Simulation summary

Formula & Symmetry & Case & Functional & Remark & Result \\
\hline
RbSmTe2 & R-3m & - & r²SCAN+rVV10 and r²SCAN & - & dimensionless Fröhlich coupling strength for electrons 1.69; polaron binding energy E$_{pol}$ (electron) 32 meV; electron polaron effective mass 0.68 mₑ; Fröhlich coupling constant α for holes 1.64; binding energy of the hole polaron 31 meV; m$_{pol}$ (holes) 0.66 mₑ \\
Ti$_{2}$Ni$_{2}$SnSb & R3m, #160 & - & DFT (r2SCAN) & - & number of electrons in occupied 3d states per Ti atom 2.9; band center ε_3d − E$_{F}$ of occupied Ti states -2.62 eV; number of electrons in occupied 3d states per Ni atom 8.9; band center ε_3d − E$_{F}$ of occupied Ni states -3.15 eV; number of electrons in occupied 5s states per Sn atom 1.4; band center ε_5s − E$_{F}$ of occupied Sn states -8.76 eV \\
Fr2Hg3Cl8 & Cm & - & r²SCAN+rVV10 & - & average Bader charge of Fr 0.89 e; average Bader charge of Hg 0.86 e; average Bader charge of Cl -0.55 e \\
Sc$_{3}$HfAs$_{4}$ & Cmmm, #65 & - & DFT (r2SCAN) & - & ε$_{1}$ at 633 nm 9.7; imaginary permittivity ε″ at 633 nm 10 \\
Ba4BiAsO & I4mm & - & r²SCAN+rVV10 & - & 298 K rms displacement ⟨u_c²⟩^(1/2) of barium atoms 0.134 angstrom; u$_{rms}$,⊥c(Ba, 298 K) 0.137 angstrom; 298 K rms displacement ⟨u_c²⟩^(1/2) of bismuth atoms 0.100 angstrom; u$_{rms}$,⊥c(Bi, 298 K) 0.120 angstrom; 298 K rms displacement ⟨u_c²⟩^(1/2) of arsenic atoms 0.105 angstrom; u$_{rms}$,⊥c(As, 298 K) 0.123 angstrom \\
Ba2Mg3Si4 & C2/m & (010) surface, ending in Ba2Mg3Si4 over Ba2Mg3Si4 & DFT (r2SCAN) & - & isotropic part of the surface stress tensor (positive for tension) 0.4 N/m \\
bixbyite diindium trioxide & Ia$\bar{3}$, #206 & complex formed by an oxygen self-interstitial and hydrogen at an interstitial site & DFT (r2SCAN) & - & E$_{bind}$ ($\mathrm{H_{i}}$[+] + $\mathrm{O_{i}}$[0] -> ($\mathrm{H_{i}}$-$\mathrm{O_{i}}$)[+], positive = bound) 0.16 eV \\
orthorhombic yttrium orthochromite & - & - & r²SCAN+U & - & minimum optical phonon frequency at q = 0 112 cm⁻¹ \\
AcSF & P4/nmm, #129 & antisite sulfur on the fluorine sublattice & DD-RSH-CAM & further charges may be stable & transition level ε(+/3+) measured from the VBM 0.64 eV; transition level ε(+/3+) measured down from the CBM 2.93 eV; transition level ε(−/+) measured from the VBM 1.68 eV; transition level ε(−/+) measured down from the CBM 1.90 eV \\
PbBr2 & Fm-3m & - & DFT (r2SCAN) & - & lowest Γ-point phonon frequency excluding acoustic modes (imaginary reported as negative) 45.98 cm⁻¹ \\
Pt$_{2}$Sn$_{2}$MoWS$_{12}$ & C2, #5 & - & PBEsol+DMFT & - & maximum PM-phase persistent d-shell moment 0.342 μ_B; largest unscreened (instantaneous) d-shell local moment 1.905 μ_B \\
BaLu$_{2}$Si$_{3}$O$_{10}$ & P2$_{1}$/m, #11 & - & DFT (r2SCAN) & - & incompressibility 109 GPa \\